Calculated properties

formula & symmetry & method & number of interstitial electrons per formula unit \\
\hline
Sc$_2$Pd intermetallic & Fd$\bar{3}$m & r2SCAN meta-GGA & 0.33 \\
YSc$_{12}$Zr$_5$ intermetallic & C2/m & r2SCAN meta-GGA & 0.15 \\
Sr$_3$TcN$_3$ (strontium technetium nitride) & R$\bar{3}$ & r2SCAN meta-GGA & 0.31 \\
SrCaLa$_2$Ru intermetallic & P4/mmm & r2SCAN meta-GGA & 0.03 \\
Ti8FeNi3 & P4/mmm & r2SCAN meta-GGA & 0.42 \\
CaLaY$_{14}$ intermetallic & Amm2 & r2SCAN meta-GGA & 0.64 \\
Ca$_5$Ga$_2$N$_4$ (calcium gallium nitride) & Cmce & r2SCAN meta-GGA & 0.26 \\
Sc$_5$Ni$_2$Ag intermetallic & I4/mcm & r2SCAN meta-GGA & 0.08 \\
Ca$_5$MoN$_5$ (calcium molybdenum nitride) & Pbcm & r2SCAN meta-GGA & 0.30 \\
Ba3Zn & Pnma & r2SCAN meta-GGA & 0.17 \\
HfZr$_3$N$_2$ (hafnium zirconium nitride) & P$\bar{3}$m1 & r2SCAN meta-GGA & 0.05 \\
AuBe5 & F-43m & r2SCAN meta-GGA & 3.89 \\